DFT results

PBEsol+DMFT at 600 K run on LiLa2MoO6 (P21/c) finished: relative contribution of one type of magnetic ion to the states at the poorer band edge (DMFT) = 0.00 %